First-principles data

Compound & Space group & System & Method & Remark & Result & observed \\
\hline
Cs$_{2}$RbPbBr$_{5}$ & Immm, orthorhombic & - & r²SCAN+rVV10 & - & valence-band separation E$_{v1}$ − E$_{v2}$ 1.08 eV & - \\
Sr$_{4}$Zn$_{2}$In & R-3m, rhombohedral & - & DFT (r2SCAN) & - & unscreened Drude plasma energy 2.87 eV; minimum unscreened plasma energy over polarizations 2.72 eV; energy of the lowest plasmon mode 9.45 eV; −ε′/ε″ (633 nm) 0.76; solar-weighted absorptance of an optically thick sample 35 %; T$_{vis}$ of a 10 nm film 43 % & - \\
Cs$_{4}$Rb$_{2}$BiAs & P-6m2, hexagonal & - & r²SCAN + spin-orbit coupling & - & SOC-induced valence-band spin splitting 16 meV; k-linear spin-splitting coefficient of the valence band 0.20 eV Å; SOC-induced conduction-band spin splitting 0.00 meV & - \\
HfTi2 & P6/mmm & (10-11) surface, slab: large & BEEF-vdW, on RPBE's structures & - & BEEF-vdW oxygen adsorption energy E$_{ads}$ -3.398 eV & - \\
Sr$_{6}$Si$_{2}$NF & Fm-3m, cubic & electrons & HSE06 + spin-orbit coupling & - & S at carrier concentration 1e+18 cm⁻³ and T = 300 K -326 uV/K; S at carrier concentration 1e+19 cm⁻³ and T = 300 K -151 uV/K; S at carrier concentration 1e+20 cm⁻³ and T = 300 K -53 uV/K & - \\
La$_{6}$RhAu$_{3}$ & P2$_{1}$/c, monoclinic & - & DFT (r2SCAN) & - & density of states at the Fermi level with spin-orbit coupling 0.97 per eV per atom & - \\
CaPdAl$_{4}$ & Cmcm, orthorhombic & - & DFT (r2SCAN) & - & heat of formation -0.5 eV/atom & - \\
MgIn$_{5}$Ga & P4/mmm, tetragonal & - & DFT (r2SCAN) & - & optical reflectivity R at 450 nm 86 %; optical reflectivity R at 550 nm 88 %; optical reflectivity R at 633 nm 87 %; optical reflectivity R at 650 nm 86 % & - \\
FeIrPt6 & I4/mmm & (100) surface, 5.8 Å film & HISS & doubtful & vacuum work function 5.3 eV & - \\
Ca2Mn(PO4)2·2H2O & P-1 & - & r²SCAN+U shifted to the HSE06 gap & - & long-wavelength index of refraction 1.65; ε$_{∞}$ 2.73; real part of the complex refractive index at 589 nm 1.67; birefringence in the long-wavelength limit 0.024; birefringence Δn at 589 nm 0.024; Abbe value 72 & refractive index 1.644 (fairfieldite, at 589 nm, single tabulated value) \\
Na$_{3}$Mn$_{2}$PaTe$_{6}$ & C2/m, monoclinic & - & hybrid DFT (HSE06) & - & calculated smallest direct gap 1.81 eV & - \\
La6BiSbO6 & Cm & - & hybrid DFT (HSE06) & - & crystallographic density D$_{x}$ 6.742 g/cm3; mean NN distance 2.495 angstrom; a 13.88 angstrom; b-axis lattice constant 4.120 angstrom; c lattice constant 12.36 angstrom; interaxial angle β in the conventional cell 118.6 degrees & - \\
MnScInSe3 & Cmcm & - & r²SCAN+rVV10 & - & energy above the ground-state hull 64 meV atom⁻¹; E$_{coh}$ 4.25 eV/atom; crystallographic density D$_{x}$ 5.18 g/cm3 & - \\
Y4SiTe2S & P2/m & - & hybrid DFT (HSE06) & - & calculated bandgap 0.0 eV & - \\
Zr$_{4}$NiIn & P4/mcc, tetragonal & under 6 GPa pressure & SevenNet-l3i5 (machine-learned potential) & - & V/N 20 A^3/atom & - \\
zirconium disulfide (ZrS$_{2}$) & - & (001) film, roughly 13 Å in thickness, outermost S sites occupied by Se & DFT (PBEsol) & - & mean NN distance 2.515 angstrom; height difference Δz between the highest and lowest atoms 10.94 angstrom; distance from a substituted site to the nearest host atom in the film 2.575 angstrom & - \\
Li$_{6}$BiSb & R-3m, rhombohedral & - & DFT (r2SCAN) & - & number of 6s electrons per bismuth atom in filled states 1.7; centroid of the occupied Bi 6s PDOS (E$_{VBM}$ = 0) -10.49 eV; number of 6p electrons per bismuth atom in filled states 4.8; centroid of the occupied Bi 6p PDOS (E$_{VBM}$ = 0) -1.96 eV; number of 5s electrons per antimony atom in filled states 1.6; centroid of the occupied Sb 5s PDOS (E$_{VBM}$ = 0) -8.98 eV & - \\
NaTl$_{4}$In$_{3}$Br$_{8}$ & R-3m, rhombohedral & - & r²SCAN+rVV10 & - & number of 6s electrons per thallium atom in filled states 1.9; centroid of the occupied Tl 6s PDOS (E$_{VBM}$ = 0) -4.74 eV; number of 6p electrons per thallium atom in filled states 0.8; number of 5s electrons per indium atom in filled states 1.9; centroid of the occupied In 5s PDOS (E$_{VBM}$ = 0) -2.83 eV; number of 5p electrons per indium atom in filled states 0.9 & - \\
α-cristobalite silica(100) surface & P4$_{1}$2$_{1}$2, tetragonal & O termination above Si & DFT (r2SCAN) & - & E$_{surf}$ 2.2 J m⁻² & SiO2 (amorphous): mean surface energy 0.26 J/m² (siloxane (Si-O-Si) surface) \\
BaNd$_{2}$PdO$_{5}$ & P4/mbm, tetragonal & - & DFT (r2SCAN) & - & m$_{e}$* 3.30 mₑ & - \\
CaFe(SO$_{4}$)$_{2}$ & C2/m, monoclinic & - & r²SCAN+U & - & net magnetic moment μ 0.0 Bohr magnetons per atom & - \\
TaTe$_{4}$I & P-1, triclinic & self-trapped hole & r²SCAN+rVV10 & no self-trapped carrier was found & trapping energy 0.00 eV & - \\
BeFe2PaO6 & P1 & - & r²SCAN+U & - & energy above the ground-state hull 164 meV atom⁻¹; crystallographic density D$_{x}$ 6.66 g/cm3; formation energy per atom including spin-orbit coupling -2.562 eV/atom & - \\
GaAl$_{2}$Bi$_{3}$ & P3m1, trigonal & - & PET-OMat-S (machine-learned potential) & - & K$_{0}$ 37 GPa & - \\